DFT results

Compound, Symmetry, System, Method, Result
Ti3ReNi2, P4/mmm, "+3% strain along [100], no Poisson relaxation", MACE-MPA-0 (machine-learned potential), lowest zone-centre optic mode frequency (negative when imaginary) 67.78 cm-1
NdOs2, P6_3/mmc, 189Os Mössbauer spectrum, DFT-r2SCAN, average Mössbauer isomer shift with respect to the iridium-189 source -1.35 mm/s